With r2SCAN, we obtain for orthorhombic Ag$_2$Au$_6$Ga in Immm, orthorhombic an ε$_2$^inter(3 eV) of 6.8 and an ε$_2$^inter(5 eV) of 4.7.
Calculations on tetragonal Ca$_2$Pd$_5$Zn$_2$Sb in P4/mbm, tetragonal with r2SCAN yield a principal component of the electric field gradient at the calcium site of -1.42 ×10²¹ V/m², a (V$_{xx}$ − V$_{yy}$)/V$_{zz}$ at the Ca site of 0.09, a magnitude of C$_Q$(Ca) of 1.41 MHz, a position of the highest-frequency peak in the calcium NQR spectrum of 0.301 MHz, a principal component of the electric field gradient at the zinc site of -6.50 ×10²¹ V/m² and a (V$_{xx}$ − V$_{yy}$)/V$_{zz}$ at the Zn site of 0.24.
With r2SCAN, we obtain for monoclinic La$_3$Pd$_4$Ge$_2$ in C2/m, monoclinic a La 5d electron count per atom (filled states) of 1.9, a band center ε_5d − E$_F$ of occupied La states of -2.29 eV, a La 4f electron count per atom (filled states) of 0.2, a band center ε_4f − E$_F$ of occupied La states of -1.77 eV, a Pd 4d electron count per atom (filled states) of 9.3 and a band center ε_4d − E$_F$ of occupied Pd states of -3.13 eV.
With r2SCAN, we obtain for orthorhombic platinum dioxide in Pnma, orthorhombic a volume per atom of 11.6 Å³ per atom.
With r²SCAN+U, we obtain for YMn2AlO2(BO3)2 in Pc, monoclinic an elastic tensor component C$_{46}$ of -5.0 GPa.
Calculations on monoclinic Sr$_4$IrIn in C2/c, monoclinic with r2SCAN yield a DOS at E$_F$ with SOC of 0.41 per eV per atom.
Calculations on Ta$_{0.47}$Bi$_{0.19}$Hf$_{0.18}$Ti$_{0.16}$O$_{2.14}$ glass with r²SCAN+rVV10 (remark: a learned potential made the glass) yield an ion-clamped dielectric constant of 4.66 and an ε(0) of 27.6.
Calculations on monoclinic NaCa$_2$LaO$_4$ in P2/m, monoclinic with r2SCAN yield a convex hull distance ΔE$_{hull}$ of 51 meV/atom, a cohesive energy of the solid of 5.57 eV/atom and a ρ of 4.32 g/cm^3.
With r²SCAN+rVV10, we obtain for Hf3S5 in P-1 a volume per atom of 20.6 Å³ per atom.
With HSE06, we obtain for monoclinic Cs$_3$Sc$_2$NpSe$_6$ in C2/m, monoclinic a theoretical electronic band gap of 1.71 eV.
With r2SCAN, we obtain for CuCo3S8 in R-3 a J$_s$ of 0.13 T and a spin polarization P at the Fermi energy of 78 %.
With r²SCAN with HSE06 band edges, we obtain for Nb on Ti's site in CaHfTi2O7 in P-1 (site 2i at 0.13 0.88 0.25) an ε(0/+) − E$_v$ of 3.87 eV and a donor ionization energy (0/+) of 0.76 eV.
With r2SCAN, we obtain for orthorhombic silver(III) oxide in Fdd2, orthorhombic a lattice vibrational free energy at 50 K of 63 meV/atom, a lattice vibrational free energy at 100 K of 61 meV/atom, a lattice vibrational free energy at 200 K of 51 meV/atom, a lattice vibrational free energy at 298 K of 33 meV/atom, a lattice vibrational free energy at 600 K of -58 meV/atom and a lattice vibrational free energy at 1000 K of -235 meV/atom.
Calculations on tetragonal Cd$_4$BeTe$_5$ in I$\bar{4}$, tetragonal with r²SCAN+rVV10 and r²SCAN (remark: signs depend on the cell's orientation) yield a piezoelectric constant d14 of 2.9 pC/N, a piezoelectric constant d15 of 1.7 pC/N, a piezoelectric constant d31 of 1.4 pC/N and a piezoelectric constant d36 of 2.8 pC/N.
With r2SCAN, we obtain for monoclinic Ca$_2$Sc$_3$Pt$_4$ in P2$_1$/c, monoclinic a nearest-neighbour bond length d(Sc–Pt) of 2.70 Å and a nearest-neighbour bond length d(Ca–Pt) of 2.96 Å.
With r²SCAN+rVV10, we obtain for rhombohedral In$_2$ZrI$_6$ in R$\bar{3}$, rhombohedral a convex hull distance ΔE$_{hull}$ of 11 meV/atom, a cohesive energy of the solid of 3.05 eV/atom, a ρ of 4.99 g/cm^3 and a formation energy E$_f$ calculated with spin–orbit coupling (SOC) of -0.814 eV/atom.
With r²SCAN+rVV10 with HSE06 band edges, we obtain for the tetragonal AgYTe$_2$(100)/orthorhombic RbO(011) interface a VBO (AgYTe$_2$ relative to RbO) of -0.50 eV and a CBO (AgYTe$_2$ relative to RbO) of -2.56 eV.
Calculations on holes in Sn3O4 in P21/c with r²SCAN with spin–orbit coupling yield a S (600 K, doping 1e+18 cm⁻³) of 740 μV K⁻¹, a S (600 K, doping 1e+19 cm⁻³) of 542 μV K⁻¹, a S (600 K, doping 1e+20 cm⁻³) of 343 μV K⁻¹ and a S (600 K, doping 1e+21 cm⁻³) of 148 μV K⁻¹.
Calculations on SrAlGeF in P4/nmm (at 600 K) with r2SCAN (remark: metallic, and in good metals electrons carry most of the heat; the lattice part leaves out scattering by electrons, so may be too high) yield an a-axis κ$_{ph}$ within one 100 nm crystallite of 3.2 W/(m K), a b-axis lattice thermal conductivity of a single 100 nm grain of 3.2 W/(m K) and a c-axis lattice thermal conductivity of a single 100 nm grain of 1.1 W/(m K).
Calculations on Si$_{0.89}$C$_{0.06}$N$_{0.05}$ glass (ρ = 2.272 g/cm³) with r²SCAN+rVV10 (remark: a learned potential made the glass) yield a harmonic vibrational heat capacity per unit mass at 100 K of 0.284 J g⁻¹ K⁻¹, a harmonic vibrational heat capacity per unit mass at 150 K of 0.458 J g⁻¹ K⁻¹, a harmonic vibrational heat capacity per unit mass at 200 K of 0.586 J g⁻¹ K⁻¹, a harmonic vibrational heat capacity per unit mass at 250 K of 0.675 J g⁻¹ K⁻¹, a harmonic vibrational heat capacity per unit mass at 300 K of 0.737 J g⁻¹ K⁻¹ and a harmonic vibrational heat capacity per unit mass at 400 K of 0.813 J g⁻¹ K⁻¹.
Calculations on rhombohedral Cu$_4$CrSe$_5$ in R$\bar{3}$m, rhombohedral with r²SCAN+rVV10 yield a ρ of 6.03 g/cm^3, an E$_{hull}$ (compound itself excluded from the hull) of 33 meV/atom and a total density of states (TDOS) at E$_F$ of 0.44 per eV per atom.
Calculations on monoclinic Ga$_2$TeSe$_2$ in Cc, monoclinic with r²SCAN+rVV10 yield a Ga 4s electron count per atom (filled states) of 1.1, a mean energy of the filled gallium 4s states measured from the valence band edge of -7.20 eV, a Ga 4p electron count per atom (filled states) of 1.8, a Te 5s electron count per atom (filled states) of 1.7, a mean energy of the filled tellurium 5s states measured from the valence band edge of -11.01 eV and a Te 5p electron count per atom (filled states) of 4.1.
Calculations on a native oxygen interstitial (O$_{\mathrm{i}}$) in trigonal Mg$_2$CdO$_3$ in P$\bar{3}$m1, trigonal (in the growth regime where the defect forms most readily) with r²SCAN with HSE06 band edges yield a defect formation energy at mid-gap of 2.86 eV.
Calculations on tetragonal SrCdBiF in P4/nmm, tetragonal (+2% strain along [110], no Poisson relaxation) with HSE06 yield a lowest optical phonon frequency at Γ (imaginary shown as negative) of 45.17 cm-1.